r²SCAN+U+rVV10 gives Co4(HPO2Cl)(H2PO2)3Cl4·4H2O [P1] a cell volume V (Z = 1) of 486.0 Å³.

r2SCAN gives Ag2Te [Cmce] a cell volume V of 286.5 Å³ and a number of formula units Z of 4.

r2SCAN predicts that Zr3NiIr2In2Al [Amm2] has a cell volume V (18 atoms) of 322.9 Å³.

r2SCAN predicts that La2RhGe2 [C2/m] has a cell volume V of 476.6 Å³ and a number of atoms in the cell of 20.

BLYP gives Ni3TeO6 [R3] a cell volume V (hexagonal axes) of 332.4 Å³ and a number of formula units Z of 3.

r2SCAN gives Zr2Au [C2/m] a cell volume V of 252.5 Å³ and a number of formula units Z of 4.

r²SCAN+U gives Na2U2O5F2 [I4/mmm] a cell volume V (22 atoms) of 368.5 Å³.

GFN1-xTB (tight binding) gives WMo3S8 [Cm] (remark: doubtful: it relaxed to a cell whose proportions differ from the given one's by over 8%) a cell volume V (24 atoms) of 418.0 Å³.

PBE gives Li8SrCaB4O12 [P2/m] a cell volume V of 275.1 Å³ and a number of formula units Z of 1.

PET-MAD-S 1.6+D3(BJ) (machine-learned potential) gives Ga3InN4 [P3m1] a cell volume V of 98.20 Å³ and a number of formula units Z of 1.

r2SCAN gives LaBi2SbO6 [P2/c] a cell volume V of 364.4 Å³ and a number of atoms in the cell of 20.

r2SCAN predicts that Ca4MnS5 [R-3m] has a cell volume V (hexagonal axes) of 656.7 Å³, a number of formula units Z of 3 and a volume per atom of 21.89 Å³.

PET-OMat-S (machine-learned potential) gives NdNi2Ge2 [I4/mmm] a cell volume V of 169.3 Å³, a number of formula units Z of 2 and a volume per atom of 16.93 Å³.

PBEsol gives Pt6SiSb [P4/mmm] a cell volume V (Z = 1) of 123.7 Å³.

MS2 predicts that CsCl-type YZn has a cell volume V (2 atoms) of 44.64 Å³.

PET-OMat-S (machine-learned potential) predicts that L10 NiPd has a cell volume V (Z = 1) of 26.35 Å³.